Calculated properties

We ran DFT (r2SCAN) on Zr₃Mn₂In₃ intermetallic [P6̄2m] and found that its real permittivity ε′ at 633 nm is -0.79 and its imaginary permittivity ε″ at 633 nm is 17.
When AcScPd₂Ga₂ intermetallic [P3̄m1] is calculated with DFT (r2SCAN), the bandgap calculated with spin–orbit coupling (SOC) is 0.00 eV.
When lead tin telluride (Pb₅SnTe₆) [P3̄m1] is calculated with PET-MAD-S 1.6 (machine-learned potential), the lowest zone-centre optic mode frequency (negative when imaginary) is 25.17 1/cm.
We ran DFT (r2SCAN) on CuAgAu₃ intermetallic [C2/m] and found that its CIELAB lightness L* is 85, its redness (a*) is 2, its b* coordinate in CIELAB colour space is 11 and its CIE 1976 a,b chroma is 11.